{"compound": "BSCl", "space_group": "P21/m", "method": "PET-MAD-S 1.6+D3(BJ) (machine-learned potential)", "frequency of the lowest Γ-point optical mode (negative values denote imaginary frequencies) [cm⁻¹]": 81.67}
{"compound": "strontium hafnium oxide (Sr2HfO4)", "space_group": "Pbam", "system": "-1.5% biaxial strain in the (001) plane", "method": "HSE06 hybrid DFT", "frequency of the lowest Γ-point optical mode (negative values denote imaginary frequencies) [cm⁻¹]": 62.47}
{"compound": "Sr-Pd compound SrPd", "space_group": "R-3m", "system": "on the lattice of SrCu", "method": "PET-MAD-S 1.6 (machine-learned potential)", "frequency of the lowest Γ-point optical mode (negative values denote imaginary frequencies) [cm⁻¹]": 32.67}
{"compound": "palladium tin germanide (Pd8SnGe)", "space_group": "C2/m", "method": "r2SCAN meta-GGA", "frequency of the lowest Γ-point optical mode (negative values denote imaginary frequencies) [cm⁻¹]": 61.81}
{"compound": "Cd4HgSTe4", "space_group": "R3m", "method": "r2SCAN meta-GGA", "frequency of the lowest Γ-point optical mode (negative values denote imaginary frequencies) [cm⁻¹]": 17.96, "mean phonon thermal conductivity κ_ph at a temperature of 300 K [W/m·K]": 1.545, "basal-plane (⊥ c) lattice thermal conductivity at room temperature [W/m·K]": 1.746, "average lattice thermal conductivity of the isotopically pure crystal at room temperature [W/m·K]": 1.557}
{"compound": "yttrium scandium aluminum nitride (YSc2Al2N5)", "space_group": "I4/mmm", "method": "SevenNet-0 (machine-learned potential)", "frequency of the lowest Γ-point optical mode (negative values denote imaginary frequencies) [cm⁻¹]": -226.4}
{"compound": "Mg-Sc-Sn compound MgScSn2", "space_group": "P4/mmm", "method": "HISS", "frequency of the lowest Γ-point optical mode (negative values denote imaginary frequencies) [cm⁻¹]": 100.2}
{"compound": "Ta-Mo-W compound Ta6MoW3", "space_group": "Amm2", "method": "r2SCAN meta-GGA", "frequency of the lowest Γ-point optical mode (negative values denote imaginary frequencies) [cm⁻¹]": 73.37}
{"compound": "yttrium carbide (YC)", "space_group": "Cmcm", "system": "on the lattice of YB", "method": "GGA-PBEsol", "frequency of the lowest Γ-point optical mode (negative values denote imaginary frequencies) [cm⁻¹]": -574.7}
{"compound": "Ba-Ag-Sn compound BaAgSn3", "space_group": "I4mm", "method": "AM05", "frequency of the lowest Γ-point optical mode (negative values denote imaginary frequencies) [cm⁻¹]": 49.54}
{"compound": "tungsten molybdenum selenide (WMo3Se8)", "space_group": "P-6m2", "method": "GFN1-xTB (tight binding)", "remark": "doubtful: it relaxed to a cell whose proportions differ from the given one's by over 8%", "frequency of the lowest Γ-point optical mode (negative values denote imaginary frequencies) [cm⁻¹]": 11.21}
{"compound": "gallium aluminum phosphide (GaAlP2)", "space_group": "R3m", "method": "PET-OMAD-S (machine-learned potential)", "frequency of the lowest Γ-point optical mode (negative values denote imaginary frequencies) [cm⁻¹]": 85.93}
{"compound": "Rb2ScInI4Br2", "space_group": "P-1", "method": "GGA-PBEsol", "frequency of the lowest Γ-point optical mode (negative values denote imaginary frequencies) [cm⁻¹]": 22.36, "orientationally averaged electronic relative permittivity ε_r,∞": 4.585, "directionally averaged long-wavelength refractive index": 2.141}
{"compound": "GeSi5C2", "space_group": "Pmm2", "system": "+1.2% uniaxial strain along [100]", "method": "HISS", "frequency of the lowest Γ-point optical mode (negative values denote imaginary frequencies) [cm⁻¹]": 115.9}
{"compound": "Li2GeF6", "space_group": "P-31m", "system": "on the lattice of Li2SnF6", "method": "GGA-PBEsol", "remark": "doubtful: two programs disagree under PBEsol", "frequency of the lowest Γ-point optical mode (negative values denote imaginary frequencies) [cm⁻¹]": -33.48}
{"compound": "barium gold tin sulfide (BaAu2SnS4)", "space_group": "I222", "method": "GGA-PBEsol", "frequency of the lowest Γ-point optical mode (negative values denote imaginary frequencies) [cm⁻¹]": 38.35}